Formula  Space group  System  Theory  Remark  Result
Aurivillius-phase barium bismuth niobate  -  holes in the valence band  r2SCAN + spin-orbit coupling  -  S at carrier concentration 1e+18 cm⁻³ and T = 600 K 726 uV/K; S at carrier concentration 1e+19 cm⁻³ and T = 600 K 528 uV/K; S at carrier concentration 1e+20 cm⁻³ and T = 600 K 330 uV/K; S at carrier concentration 1e+21 cm⁻³ and T = 600 K 142 uV/K
tristrontium magnesium disilicate  C2/c, #15  -  DFT-r2SCAN  -  effective mass of electrons 0.45 m_e
B2 ruthenium aluminide  -  -  DFT-r2SCAN  -  intensity reflection coefficient at 450 nm 33 %; intensity reflection coefficient at 550 nm 23 %; intensity reflection coefficient at 633 nm 67 %; intensity reflection coefficient at 650 nm 75 %
Rb₃CdSn₄  Pmmn, #59  -  DFT-r2SCAN  -  Cd–Sn nearest-neighbor distance 2.92 Å; distance between nearest tin atoms 2.96 Å; Rb–Cd nearest-neighbor distance 3.61 Å; Rb–Sn nearest-neighbor distance 3.72 Å
Cs₂TiTe₃  Cmcm, #63  (100)-oriented surface  r2SCAN+rVV10  -  surface energy σ 0.2 J m⁻²
BaSrNCl  R3̄m, #166  -  DFT-HSE06  -  calculated smallest valence-to-conduction band separation at the same k-point 2.36 eV; calculated band-gap energy (incl. SOC) 2.34 eV
TaSe3  P21/m  at 600 K  r2SCAN+rVV10  metallic, and in good metals electrons carry most of the heat; the lattice part leaves out scattering by electrons, so may be too high  κL along a in a single 100 nm grain 0.35 W/m·K; phonon thermal conductivity in the b direction inside one 100 nm grain 3.3 W/m·K; κL along c in a single 100 nm grain 0.66 W/m·K
NaPr(SeO₄)₂  P1̄, #2  Zr at the Pr position, in equilibrium with the competing phases the host would decompose into  r2SCAN with HSE06 band edges  -  charge-state +1 formation energy (EF at the VB maximum) -0.98 eV; charge-state 0 formation energy (EF at the VB maximum) 2.73 eV; charge-state -1 formation energy (EF at the VB maximum) 5.66 eV
Pb₄SnSe₂Te₃  R3m, #160  -4.5% (0001) biaxial strain  DFT-PBEsol  -  lowest q = 0 optical phonon frequency ν_opt (minus sign if imaginary) 34.39 1/cm
NiAg  Pmma, #51  FM ordering  optB88-vdW  doubtful: it includes the strain energy of another functional's geometry  formation energy 0.3 eV per atom
tetragonal yttrium tantalate  I4₁/a, #88  Ti at the Ta position  DFT-HSE06  -  (+1/-1) charge transition level above the VBM 1.20 eV; (+1/-1) charge transition level below the CBM 4.86 eV; (-1/-2) charge transition level above the VBM 4.93 eV; (-1/-2) charge transition level below the CBM 1.13 eV
GaMo₄Te₄Se₄  F4̄3m, #216  (111)-oriented surface, outermost layer Mo, subsurface 3 Se, from the bulk band edges  DFT-HSE06  -  surface electron affinity 3.0 eV
monoclinic NbSb₂(001)/cubic GaAs(100) stack  -  -  r2SCAN+rVV10 with HSE06 band edges  this method failed a lab check: a barrier's change between two metals on one substrate  electron injection barrier 1.03 eV; hole injection barrier 0.28 eV
Hf₂Ni₃AgAl₂  P3m1, #156  -  DFT-r2SCAN  -  density of states at the Fermi level with spin-orbit coupling 0.26 per eV per atom
Hf₂TiPd₄As₄  Pm, #6  -  DFT-HSE06  -  calculated band-gap energy (incl. SOC) 0.00 eV
Sr₁₆Cu₇CoO₂₈  P1, #1  -  r2SCAN+U  the magnetic order is undecided  net magnetization 0.0 Bohr magnetons per atom